beta-Ge3N4 (space group P63/m) was studied in DFT (PBEsol), where its unit cell volume equals 175.8 Å³ and its number of atoms in the cell equals 14.
Within r2SCAN+rVV10, Mg$_2$Sc$_2$Ni (space group Fmmm, #69) (remark: doubtful: the k-mesh, or the interpolation on it, may be too coarse) is found to have a unit cell volume of 402.1 Å³ and a number of atoms in the cell of 20.
Within PET-OMat-S (machine-learned potential), ilmenite TiFeO3 (space group R-3) is found to have a unit cell volume (hexagonal axes) of 327.7 Å³ and a number of formula units Z of 6.
LiNbO3-type magnesium metatitanate was studied in DFT (PBEsol), where its unit cell volume (hexagonal axes) equals 304.8 Å³ and its number of atoms in the cell equals 30.
Within DFT (r2SCAN), CaCeMnFeO6 (space group P2_1) is found to have a unit cell volume of 224.8 Å³, a number of formula units Z of 2 and a volume per atom of 11.24 Å³.
NiTa2O6 (space group P42/mnm) was studied in r2SCAN+D3, where its unit cell volume equals 201.8 Å³, its number of formula units Z equals 2 and its volume per atom equals 11.21 Å³.
Within DFT (r2SCAN), AuIn (space group I4$_1$/amd, #141) is found to have a unit cell volume (Z = 4) of 162.7 Å³.
Cs$_2$Mg(TeO$_3$)$_2$ (space group P$\bar{3}$m1, #164) was studied in r2SCAN+rVV10, where its unit cell volume equals 213.5 Å³, its number of atoms in the cell equals 11 and its volume per atom equals 19.41 Å³.